Simulation summary

## amorphous 72.6ZnO·18.5In2O3·8.9Ga2O3
r2SCAN+rVV10 results
remark: a learned potential made the glass
mass density ρ_m: 6.012 g cm⁻³
Young's modulus: 96.540 GPa
cation coordination number (mean): 4.631
average bond length: 2.030 Å
per-atom formation energy: -1.689 eV per atom

## amorphous Si58Al30Zr12 oxide
r2SCAN+rVV10 results
remark: a learned potential made the glass
dens.: 2.67 g cm⁻³

## FeAu7 in Fm-3m
r2SCAN results
mass per unit volume: 17.36 g cm⁻³
signed distance to the hull of all other phases (positive above): 76 meV/atom
cohesive energy (E_coh): 3.50 eV per atom
DOS at E_F: 0.38 per eV per atom

## HfTi3W2Al2 in Pn-3m
r2SCAN results
mass per unit volume: 9.29 g cm⁻³
signed distance to the hull of all other phases (positive above): 91 meV/atom
cohesive energy (E_coh): 5.66 eV per atom
DOS at E_F: 0.60 per eV per atom